First-principles data

1. CsKMg2SbAs (Imm2): r²SCAN unit cell volume 781.6 Å³, number of atoms in the cell 24, volume per atom 32.56 Å³
2. KBa₄Sb₃O (No. 140): PBE unit cell volume 1350 Å³, number of formula units Z 4, volume per atom 37.51 Å³
3. Hf₄N₃ (No. 166): PBEsol unit cell volume (hexagonal axes) 272.6 Å³, number of formula units Z 3
4. IrMoO₅ (No. 38): r²SCAN unit cell volume (14 atoms) 182.7 Å³
5. Hf2Ru5SiB2 (P4/mbm): r²SCAN unit cell volume (Z = 2) 258.2 Å³, volume per atom 12.91 Å³
6. SiGe (No. 115): Tersoff (force field) unit cell volume 170.2 Å³, number of formula units Z 4
7. C₁₆H₄Cl₄N₄ (No. 2): r2SCAN+D3(BJ) unit cell volume (Z = 1) 350.4 Å³
8. Rb2ZrClBr5 (I4mm): r²SCAN unit cell volume (18 atoms) 609.7 Å³
9. chalcopyrite AIS: HSEsol+SOC unit cell volume 381.2 Å³, number of formula units Z 4, volume per atom 23.82 Å³
10. ordered Mg₄In₂.₅Ga₀.₅ (No. 82): r²SCAN unit cell volume 653.5 Å³, number of atoms in the cell 28
11. Ge₄Sn (No. 119): LDA unit cell volume 479.3 Å³, number of formula units Z 4
12. Sn₄TeSe₄ (No. 87): r2SCAN+rVV10 unit cell volume 509.0 Å³, number of atoms in the cell 18
13. SnPbGe₂ (No. 156): PET-OMAD-S (machine-learned potential) unit cell volume 120.4 Å³, number of atoms in the cell 4
14. CoNi₆Cu (No. 123): EAM (force field) unit cell volume (8 atoms) 88.34 Å³
15. LaPdBi₂ (No. 129): r²SCAN unit cell volume 220.9 Å³, number of formula units Z 2
16. tetratitanium heptoxide (Ti₄O₇) (No. 12): r2SCAN+U unit cell volume 246.6 Å³, number of atoms in the cell 22